## Zr6O11 [Pmm2], electron carriers
r²SCAN with spin–orbit coupling results
remark: The undoped crystal's own electrons and holes change the coefficient by 10 μV/K or more up to 10¹⁸ per cm³ at 600 K and up to 10¹⁹ at 900 K, and the second set's often at heavier doping and lower temperature too. Those values hang on the gap, and on giving electrons and holes the same relaxation time. r2SCAN usually makes a gap too narrow. HSE06 gives these bands a gap of 1.15 eV
(S²σ/τ)_max at room temperature: 6.6 ×10¹⁰ W/(m K² s)
(S²σ/τ)_max at T = 600 K: 12 ×10¹⁰ W/(m K² s)
(S²σ/τ)_max at T = 900 K: 15 ×10¹⁰ W/(m K² s)

## Sr2MnSnO6 [P4/mmm]
r²SCAN+U results
ΔE_f: -2.50 eV atom⁻¹

## C13H10ClNO [P-1]
r²SCAN+rVV10 results
N quadrupolar coupling constant C_Q (absolute value): 3.61 MHz
highest NQR transition frequency for N: 2.92 MHz
electric field gradient (EFG) V_zz at chlorine nuclei: 34.6 ×10²¹ V/m²
chlorine electric field gradient (EFG) asymmetry parameter: 0.14
Cl quadrupolar coupling constant C_Q (absolute value): 68.3 MHz
highest NQR transition frequency for Cl: 34.3 MHz

## Y5Ni10Cu2 [Imm2]
DFT (r2SCAN) results
net magnetic moment μ: 0.00 μB per atom